Sn2Ge3S2Te3 (space group Cm, monoclinic) by GGA-PBEsol => cell volume V 502.3 Å³, number of formula units Z 2
Ba3Rh2Ga4 (space group C2/m) by r²SCAN => unit-cell volume 473.0 Å³, number of atoms in the cell 18, volume per atom 26.28 Å³
MoNi3 (space group Pm-3n, cubic) by EAM (force field) => unit cell volume (8 atoms) 100.3 Å³, volume per atom 12.54 Å³
K2AuP (space group Cmcm, orthorhombic) by DFT-LDA => cell volume V (Z = 4) 410.6 Å³
Ca2HfMoO6 (space group Fm-3m, cubic) by SevenNet-0 (machine-learned potential) => cell volume 539.0 Å³, number of atoms in the cell 40
HfNbTi2O8 (space group Pmmm) by SevenNet-0 (machine-learned potential) => cell volume V (Z = 1) 139.3 Å³, volume per atom 11.61 Å³
InAlSb2 (space group P-4m2) by PET-MAD-S 1.6 (machine-learned potential) => unit cell volume 128.5 Å³, number of atoms in the cell 4, volume per atom 32.13 Å³
HoCo12B6 (space group R-3m, rhombohedral) by GGA-PBE => unit-cell volume (hexagonal axes) 562.6 Å³, number of formula units Z 3
RhMn (space group Pm-3m, cubic) by HSE => unit cell volume 29.36 Å³, number of atoms in the cell 2
LiBiO2 (space group P63/mmc, hexagonal) by GGA-PBE => unit cell volume 138.4 Å³, number of atoms in the cell 8, volume per atom 17.30 Å³
VW2 (space group I4/mmm, tetragonal) by r²SCAN => volume of the unit cell (Z = 2) 89.56 Å³
Si4C3Ge (space group Amm2, orthorhombic) by PET-MAD-S 1.6 (machine-learned potential) => conventional cell volume (16 atoms) 200.5 Å³
MnRhNiAl (space group Pmmm, orthorhombic) by HSE (remark: doubtful: it relaxed to a cell whose proportions differ from the given one's by over 8%) => volume of the unit cell 52.69 Å³, number of atoms in the cell 4
Mg3Ta4O12F2 (space group C2/c) by r²SCAN => volume of the conventional unit cell 957.6 Å³, number of atoms in the cell 84, volume per atom 11.40 Å³
CoAg3C6N6 (space group P-31m, trigonal) by r²SCAN => cell volume V 284.5 Å³, number of atoms in the cell 16
CsTlCu2Cl4 (space group I222, orthorhombic) by r2SCAN+SOC => conventional cell volume (Z = 2) 490.0 Å³
Cd2Hg2SeTe3 (space group Cm, monoclinic) by r²SCAN => unit cell volume 543.0 Å³, number of atoms in the cell 16, volume per atom 33.94 Å³
Ag2Cu3F8 (space group C2/m, monoclinic) by r²SCAN => unit cell volume (Z = 2) 356.2 Å³
BiTeCl (space group P63mc, hexagonal) by PBEsol+D3(BJ) => volume of the conventional unit cell (6 atoms) 180.3 Å³, volume per atom 30.06 Å³
SnGe7 (space group P-4m2) by GFN1-xTB (tight binding) => unit cell volume 201.8 Å³, number of formula units Z 1, volume per atom 25.22 Å³
Ca2Ag3Ga (space group Cm) by PET-OMat-S (machine-learned potential) => cell volume (12 atoms) 277.9 Å³, volume per atom 23.16 Å³
Eu2BeSi3 (space group P63/mmc) by r²SCAN => conventional cell volume 243.1 Å³, number of formula units Z 2, volume per atom 20.26 Å³
Ba4Ga6Al8SiGe (space group I-42m, tetragonal) by HSE => cell volume V 905.1 Å³, number of formula units Z 2
WCrO6 (space group P21, monoclinic) by r²SCAN => cell volume V (Z = 2) 208.3 Å³
KBaF3 (space group Pm-3m, cubic) by PET-MAD-S 1.6 (machine-learned potential) => unit cell volume (Z = 1) 101.0 Å³
olivine-type Ca2SiS4 by r2SCANh => volume of the conventional unit cell (28 atoms) 691.6 Å³
TlAlBr4 (space group P2/c) by r2SCAN+rVV10 => cell volume 796.3 Å³, number of atoms in the cell 24
V2Mo2O11 (space group C2/m, monoclinic) by r2SCAN+rVV10 => volume of the conventional unit cell 396.6 Å³, number of atoms in the cell 30
La4Bi3Te (space group Pmmm, orthorhombic) by r²SCAN => unit cell volume (8 atoms) 290.1 Å³
CaTiO2Se (space group P3m1) by MACE-MPA-0 (machine-learned potential) => conventional cell volume 76.10 Å³, number of formula units Z 1
wurtzite InP by GGA-PBE => conventional cell volume (Z = 2) 106.8 Å³, volume per atom 26.69 Å³
HgAl2Te2Se2 (space group P1) by PET-OMAD-S (machine-learned potential) => volume of the conventional unit cell 199.9 Å³, number of formula units Z 1